First-principles data

With PET-OMat-S (machine-learned potential), we obtain for tetragonal CuSn4 (I4/mmm, #139) a conventional cell volume of 244.7 Å³ and a number of formula units Z of 2. Calculations on CdMg3O4 (P-4m2) with HSE06 yield a conventional cell volume of 102.9 Å³ and a number of formula units Z of 1. Calculations on monoclinic Pd5P (C2/m, #12) with r²SCAN yield a conventional cell volume of 357.1 Å³ and a number of formula units Z of 4. With PBEsol, we obtain for Y3Lu3Zn2N2 (R-3m) a conventional cell volume (hexagonal axes, Z = 6) of 1201 Å³.